At the DFT-r2SCAN level, La<sub>2</sub>CrO<sub>2</sub>Se<sub>2</sub> (space group P-1, triclinic) (300 K) shows a frequency ω at which the normalized cumulative κ<sub>L</sub> reaches 50% of 56 1/cm and a frequency ω at which the normalized cumulative κ<sub>L</sub> reaches 90% of 181 1/cm.
According to r2SCAN+U, Sr<sub>2</sub>FeScO<sub>5</sub> (space group Cmc2<sub>1</sub>, orthorhombic) (300 K) has a frequency ω at which the normalized cumulative κ<sub>L</sub> reaches 50% of 66 1/cm and a frequency ω at which the normalized cumulative κ<sub>L</sub> reaches 90% of 222 1/cm.
According to DFT-r2SCAN, Y<sub>3</sub>ONS<sub>2</sub> (space group C2/m, monoclinic) (600 K) has a frequency ω at which the normalized cumulative κ<sub>L</sub> reaches 50% of 65 1/cm and a frequency ω at which the normalized cumulative κ<sub>L</sub> reaches 90% of 167 1/cm.
According to r2SCAN+rVV10, SrInAlTe<sub>4</sub> (space group P4/nbm, tetragonal) (300 K) has a frequency ω at which the normalized cumulative κ<sub>L</sub> reaches 50% of 31 1/cm and a frequency ω at which the normalized cumulative κ<sub>L</sub> reaches 90% of 73 1/cm.
At the r2SCAN+U level, K2NiF4 (space group I4/mmm) (at 300 K) shows a frequency ω at which the normalized cumulative κ<sub>L</sub> reaches 50% of 63 1/cm and a frequency ω at which the normalized cumulative κ<sub>L</sub> reaches 90% of 247 1/cm.
According to r2SCAN+U, mullite-type Bi<sub>2</sub>Fe<sub>4</sub>O<sub>9</sub> (300 K) has a frequency ω at which the normalized cumulative κ<sub>L</sub> reaches 50% of 37 1/cm and a frequency ω at which the normalized cumulative κ<sub>L</sub> reaches 90% of 197 1/cm.
According to r2SCAN+U, Ba<sub>2</sub>CoSbO<sub>6</sub> (space group I4/mmm, tetragonal) (600 K) has a frequency ω at which the normalized cumulative κ<sub>L</sub> reaches 50% of 73 1/cm and a frequency ω at which the normalized cumulative κ<sub>L</sub> reaches 90% of 292 1/cm.
At the DFT-r2SCAN level, EuOF (space group R-3m) (at 600 K) shows a frequency ω at which the normalized cumulative κ<sub>L</sub> reaches 50% of 65 1/cm and a frequency ω at which the normalized cumulative κ<sub>L</sub> reaches 90% of 181 1/cm.
At the DFT-r2SCAN level, OsPS (space group P2<sub>1</sub>/c, monoclinic) (600 K) shows a frequency ω at which the normalized cumulative κ<sub>L</sub> reaches 50% of 90 1/cm and a frequency ω at which the normalized cumulative κ<sub>L</sub> reaches 90% of 166 1/cm.
At the r2SCAN+rVV10 level, ordered Ba<sub>0.2</sub>Sr<sub>0.8</sub>Te (space group I4/mmm, tetragonal) (600 K) shows a frequency ω at which the normalized cumulative κ<sub>L</sub> reaches 50% of 52 1/cm and a frequency ω at which the normalized cumulative κ<sub>L</sub> reaches 90% of 85 1/cm.
At the r2SCAN+rVV10 level, 2H-SnS2 (space group P-3m1) (at 300 K) shows a frequency ω at which the normalized cumulative κ<sub>L</sub> reaches 50% of 55 1/cm and a frequency ω at which the normalized cumulative κ<sub>L</sub> reaches 90% of 134 1/cm.
According to r2SCAN+rVV10, MgHgTe2 (space group R3m) (at 300 K) has a frequency ω at which the normalized cumulative κ<sub>L</sub> reaches 50% of 33 1/cm and a frequency ω at which the normalized cumulative κ<sub>L</sub> reaches 90% of 68 1/cm.
At the r2SCAN+rVV10 level, ZnBeTe<sub>2</sub> (space group Cm, monoclinic) (300 K) shows a frequency ω at which the normalized cumulative κ<sub>L</sub> reaches 50% of 39 1/cm and a frequency ω at which the normalized cumulative κ<sub>L</sub> reaches 90% of 91 1/cm.
According to r2SCAN+rVV10, Mg2Ga2S5 (space group P-3m1) (at 300 K) has a frequency ω at which the normalized cumulative κ<sub>L</sub> reaches 50% of 79 1/cm and a frequency ω at which the normalized cumulative κ<sub>L</sub> reaches 90% of 146 1/cm.
According to DFT-r2SCAN, B-type Sc2O3 (space group C2/m) (at 300 K) has a frequency ω at which the normalized cumulative κ<sub>L</sub> reaches 50% of 98 1/cm and a frequency ω at which the normalized cumulative κ<sub>L</sub> reaches 90% of 292 1/cm.
According to DFT-r2SCAN, LaY<sub>2</sub>TaO<sub>7</sub> (space group Cmcm, orthorhombic) (600 K) has a frequency ω at which the normalized cumulative κ<sub>L</sub> reaches 50% of 65 1/cm and a frequency ω at which the normalized cumulative κ<sub>L</sub> reaches 90% of 300 1/cm.
According to DFT-r2SCAN, MnV<sub>4</sub>Se<sub>8</sub> (space group F-43m, cubic) (300 K) has a frequency ω at which the normalized cumulative κ<sub>L</sub> reaches 50% of 40 1/cm and a frequency ω at which the normalized cumulative κ<sub>L</sub> reaches 90% of 70 1/cm.
At the DFT-r2SCAN level, ceria (CeO2) (space group Fm-3m) (at 600 K) shows a frequency ω at which the normalized cumulative κ<sub>L</sub> reaches 50% of 135 1/cm and a frequency ω at which the normalized cumulative κ<sub>L</sub> reaches 90% of 346 1/cm.
According to r2SCAN+rVV10, Ga<sub>5</sub>As<sub>3</sub>Se<sub>3</sub> (space group Pmm2, orthorhombic) (300 K) has a frequency ω at which the normalized cumulative κ<sub>L</sub> reaches 50% of 48 1/cm and a frequency ω at which the normalized cumulative κ<sub>L</sub> reaches 90% of 103 1/cm.
At the DFT-r2SCAN level, Nd3BeCrS7 (space group P63) (at 600 K) shows a frequency ω at which the normalized cumulative κ<sub>L</sub> reaches 50% of 39 1/cm and a frequency ω at which the normalized cumulative κ<sub>L</sub> reaches 90% of 154 1/cm.
According to DFT-r2SCAN, GdNiBi (space group F-43m, cubic) (300 K) has a frequency ω at which the normalized cumulative κ<sub>L</sub> reaches 50% of 68 1/cm and a frequency ω at which the normalized cumulative κ<sub>L</sub> reaches 90% of 115 1/cm.
According to DFT-r2SCAN, CuScSnS<sub>4</sub> (space group Imma, orthorhombic) (600 K) has a frequency ω at which the normalized cumulative κ<sub>L</sub> reaches 50% of 39 1/cm and a frequency ω at which the normalized cumulative κ<sub>L</sub> reaches 90% of 108 1/cm.
According to DFT-r2SCAN, CaInAlS<sub>4</sub> (space group Cmcm, orthorhombic) (600 K) has a frequency ω at which the normalized cumulative κ<sub>L</sub> reaches 50% of 46 1/cm and a frequency ω at which the normalized cumulative κ<sub>L</sub> reaches 90% of 147 1/cm.
At the r2SCAN+rVV10 level, Pt<sub>2</sub>SnSe<sub>6</sub> (space group C2/m, monoclinic) (600 K) shows a frequency ω at which the normalized cumulative κ<sub>L</sub> reaches 50% of 53 1/cm and a frequency ω at which the normalized cumulative κ<sub>L</sub> reaches 90% of 110 1/cm.